DFT results

crystal, symmetry, system, functional, remark, barrier to splitting gaseous NH3 in r2SCAN [eV]
orthorhombic Ta3SnC (tantalum tin carbide), Cmcm, (130) facet, r2SCAN, "on (130), with the saddle 0.16 eV below the gas", 0.00